{"compound": "Y2FeNi", "space_group": "P4/mmm", "method": "PBEsol+DMFT", "Sommerfeld coefficient γ [mJ/(mol K²)]": 34.100}
{"compound": "CoPt2Ni4", "space_group": "P-1", "method": "PBEsol+DMFT", "Sommerfeld coefficient γ [mJ/(mol K²)]": 105.98}
{"compound": "Re4FeAl5", "space_group": "P4/mmm", "method": "PBEsol+DMFT", "Sommerfeld coefficient γ [mJ/(mol K²)]": 29.97}
{"compound": "Ru4Cu", "space_group": "I4/m", "system": "+3.6% shear strain between [100] and [001]", "method": "PBEsol+DMFT", "Sommerfeld coefficient γ [mJ/(mol K²)]": 18.295}
{"compound": "TiNb3C2", "space_group": "P3m1", "method": "PBEsol+DMFT", "Sommerfeld coefficient γ [mJ/(mol K²)]": 11.664}
{"compound": "Sr2TiNbO6", "space_group": "I4/m", "method": "PBEsol+DMFT", "Sommerfeld coefficient γ [mJ/(mol K²)]": 8.23}
{"compound": "TaPd5", "space_group": "Cmmm", "system": "+1.6% biaxial strain in the (010) plane", "method": "PBEsol+DMFT", "Sommerfeld coefficient γ [mJ/(mol K²)]": 6.744}
{"compound": "(110)-oriented VRuIrGa surface", "space_group": "F-43m", "system": "4.2 Å film", "method": "PBEsol+DMFT", "Sommerfeld coefficient γ [mJ/(mol K²)]": 6.736}